DFT results

Within r2SCAN, the Ti 2p core level of ordered TiGe0.25Si1.75 in I212121 (reference: titanium, in space group 194) is found to have a binding energy from the Fermi level of 453.48 eV, a binding energy shift of -0.32 eV, an initial state part of the shift of -0.52 eV and a screening part of the shift of 0.20 eV.

The Te 3d core level of Sb4Te3 in R-3m (reference: NiTe2, in space group 164) was studied in r2SCAN, where its binding energy from the Fermi level equals 572.85 eV, its binding energy shift equals 0.23 eV, its initial state part of the shift equals 0.01 eV and its screening part of the shift equals 0.22 eV.

Within r2SCAN, the Ge 3d core level of Ti3Ge in I-4 (reference: germanium, in space group 227) is found to have a binding energy from the Fermi level of 27.86 eV, a binding energy shift of -1.50 eV, an initial state part of the shift of -1.26 eV and a screening part of the shift of -0.23 eV.